La2ThS5 [#62] was studied in DFT (r2SCAN), where its cell volume equals 781.1 Å³ and its number of atoms in the cell equals 32.
RuGe [#12] was studied in hybrid DFT (HSE06), where its cell volume equals 240.0 Å³ and its number of atoms in the cell equals 16.